| formula | space group | case | method | remark | ΔE‡_diss(N₂*, r²SCAN) [eV] |
|---|---|---|---|---|---|
| Y3Si2 | P4/mbm | (001) surface | DFT (r2SCAN) | on the Y side of (001), next to Y | 1.48 |